r²SCAN run on Ba₂Mg₄In₃Al (#115) finished: imaginary dielectric function ε_2 (interband only) at 0.5 eV = 51, imaginary dielectric function ε_2 (interband only) at 0.75 eV = 30, imaginary dielectric function ε_2 (interband only) at 1 eV = 26, imaginary dielectric function ε_2 (interband only) at 1.25 eV = 14, imaginary dielectric function ε_2 (interband only) at 1.5 eV = 9.8, imaginary dielectric function ε_2 (interband only) at 2 eV = 14
r2SCAN+rVV10 run on AgInBi (#71) finished: imaginary dielectric function ε_2 (interband only) at 0.5 eV = 78, imaginary dielectric function ε_2 (interband only) at 0.75 eV = 70, imaginary dielectric function ε_2 (interband only) at 1 eV = 51, imaginary dielectric function ε_2 (interband only) at 1.25 eV = 46, imaginary dielectric function ε_2 (interband only) at 1.5 eV = 42, imaginary dielectric function ε_2 (interband only) at 2 eV = 24
r²SCAN run on Pd₁₂AlBi₃ (#123) finished: imaginary dielectric function ε_2 (interband only) at 3 eV = 12, imaginary dielectric function ε_2 (interband only) at 5 eV = 7.0
r²SCAN run on Sr₂Cu₂Sn (#71) finished: imaginary dielectric function ε_2 (interband only) at 3 eV = 8.2, imaginary dielectric function ε_2 (interband only) at 5 eV = 5.4
r²SCAN run on YRh5Si2 (Immm) finished: imaginary dielectric function ε_2 (interband only) at 3 eV = 15, imaginary dielectric function ε_2 (interband only) at 5 eV = 6.2
r²SCAN run on YNi₆Si₄ (#187) finished: imaginary dielectric function ε_2 (interband only) at 3 eV = 10, imaginary dielectric function ε_2 (interband only) at 5 eV = 9.7
r²SCAN run on Ba₂SrPd₂ (#71) finished: imaginary dielectric function ε_2 (interband only) at 0.5 eV = 39, imaginary dielectric function ε_2 (interband only) at 0.75 eV = 20, imaginary dielectric function ε_2 (interband only) at 1 eV = 17, imaginary dielectric function ε_2 (interband only) at 1.25 eV = 18, imaginary dielectric function ε_2 (interband only) at 1.5 eV = 15, imaginary dielectric function ε_2 (interband only) at 2 eV = 9.9
r²SCAN run on SrPd3B (I4mm) finished: imaginary dielectric function ε_2 (interband only) at 3 eV = 13, imaginary dielectric function ε_2 (interband only) at 5 eV = 5.0
r²SCAN run on Mg₂ZrCo (#99) finished: imaginary dielectric function ε_2 (interband only) at 3 eV = 16, imaginary dielectric function ε_2 (interband only) at 5 eV = 6.0
r²SCAN run on ScPt₃Zn₂ (#164) finished: imaginary dielectric function ε_2 (interband only) at 0.5 eV = 84, imaginary dielectric function ε_2 (interband only) at 0.75 eV = 32, imaginary dielectric function ε_2 (interband only) at 1 eV = 20, imaginary dielectric function ε_2 (interband only) at 1.25 eV = 22, imaginary dielectric function ε_2 (interband only) at 1.5 eV = 18, imaginary dielectric function ε_2 (interband only) at 2 eV = 11
r²SCAN run on B6C (R-3m) finished: imaginary dielectric function ε_2 (interband only) at 0.5 eV = 3.0, imaginary dielectric function ε_2 (interband only) at 0.75 eV = 2.0, imaginary dielectric function ε_2 (interband only) at 1 eV = 2.0, imaginary dielectric function ε_2 (interband only) at 1.25 eV = 2.7, imaginary dielectric function ε_2 (interband only) at 1.5 eV = 5.2, imaginary dielectric function ε_2 (interband only) at 2 eV = 5.3
r²SCAN run on MnNi₂Al₅ (#139) finished: imaginary dielectric function ε_2 (interband only) at 3 eV = 15, imaginary dielectric function ε_2 (interband only) at 5 eV = 12
r²SCAN run on TaPd8Al2 (Immm) finished: imaginary dielectric function ε_2 (interband only) at 0.5 eV = 42, imaginary dielectric function ε_2 (interband only) at 0.75 eV = 32, imaginary dielectric function ε_2 (interband only) at 1 eV = 24, imaginary dielectric function ε_2 (interband only) at 1.25 eV = 23, imaginary dielectric function ε_2 (interband only) at 1.5 eV = 27, imaginary dielectric function ε_2 (interband only) at 2 eV = 27
r²SCAN run on Mg4RhPd2Au (R-3m) finished: imaginary dielectric function ε_2 (interband only) at 0.5 eV = 68, imaginary dielectric function ε_2 (interband only) at 0.75 eV = 19, imaginary dielectric function ε_2 (interband only) at 1 eV = 13, imaginary dielectric function ε_2 (interband only) at 1.25 eV = 14, imaginary dielectric function ε_2 (interband only) at 1.5 eV = 14, imaginary dielectric function ε_2 (interband only) at 2 eV = 11
r²SCAN run on Nb7Ga3 (C2/m) finished: imaginary dielectric function ε_2 (interband only) at 3 eV = 20, imaginary dielectric function ε_2 (interband only) at 5 eV = 11
r²SCAN run on La₂Pt₃Al₅ (#72) finished: imaginary dielectric function ε_2 (interband only) at 0.5 eV = 72, imaginary dielectric function ε_2 (interband only) at 0.75 eV = 56, imaginary dielectric function ε_2 (interband only) at 1 eV = 35, imaginary dielectric function ε_2 (interband only) at 1.25 eV = 28, imaginary dielectric function ε_2 (interband only) at 1.5 eV = 21, imaginary dielectric function ε_2 (interband only) at 2 eV = 14
r²SCAN run on Yb3Ga8 (Immm) finished: imaginary dielectric function ε_2 (interband only) at 0.5 eV = 81, imaginary dielectric function ε_2 (interband only) at 0.75 eV = 49, imaginary dielectric function ε_2 (interband only) at 1 eV = 28, imaginary dielectric function ε_2 (interband only) at 1.25 eV = 21, imaginary dielectric function ε_2 (interband only) at 1.5 eV = 21, imaginary dielectric function ε_2 (interband only) at 2 eV = 24
r²SCAN run on Rh₃PtB₂ (#6) finished: imaginary dielectric function ε_2 (interband only) at 0.5 eV = 81, imaginary dielectric function ε_2 (interband only) at 0.75 eV = 57, imaginary dielectric function ε_2 (interband only) at 1 eV = 36, imaginary dielectric function ε_2 (interband only) at 1.25 eV = 29, imaginary dielectric function ε_2 (interband only) at 1.5 eV = 25, imaginary dielectric function ε_2 (interband only) at 2 eV = 19
r2SCAN+rVV10 run on Y₄AuBiSe₂ (#10) finished: imaginary dielectric function ε_2 (interband only) at 0.5 eV = 35, imaginary dielectric function ε_2 (interband only) at 0.75 eV = 30, imaginary dielectric function ε_2 (interband only) at 1 eV = 21, imaginary dielectric function ε_2 (interband only) at 1.25 eV = 13, imaginary dielectric function ε_2 (interband only) at 1.5 eV = 11, imaginary dielectric function ε_2 (interband only) at 2 eV = 7.0
r²SCAN run on La₂Cu₃GaSn₄ (#115) finished: imaginary dielectric function ε_2 (interband only) at 3 eV = 15, imaginary dielectric function ε_2 (interband only) at 5 eV = 8.6
r²SCAN run on Ca₃Ir₄Ge₄ (#71) finished: imaginary dielectric function ε_2 (interband only) at 3 eV = 9.6, imaginary dielectric function ε_2 (interband only) at 5 eV = 5.4
r²SCAN run on Pd₆InGa (#123) finished: imaginary dielectric function ε_2 (interband only) at 3 eV = 12, imaginary dielectric function ε_2 (interband only) at 5 eV = 5.5
r²SCAN run on Ca₄Rh₇Sb₆ (#229) finished: imaginary dielectric function ε_2 (interband only) at 0.5 eV = 45, imaginary dielectric function ε_2 (interband only) at 0.75 eV = 46, imaginary dielectric function ε_2 (interband only) at 1 eV = 30, imaginary dielectric function ε_2 (interband only) at 1.25 eV = 30, imaginary dielectric function ε_2 (interband only) at 1.5 eV = 27, imaginary dielectric function ε_2 (interband only) at 2 eV = 18
r2SCAN+rVV10 run on Ba3Pd2Sb3 (Cmcm) finished: imaginary dielectric function ε_2 (interband only) at 0.5 eV = 28, imaginary dielectric function ε_2 (interband only) at 0.75 eV = 13, imaginary dielectric function ε_2 (interband only) at 1 eV = 10, imaginary dielectric function ε_2 (interband only) at 1.25 eV = 11, imaginary dielectric function ε_2 (interband only) at 1.5 eV = 7.4, imaginary dielectric function ε_2 (interband only) at 2 eV = 7.8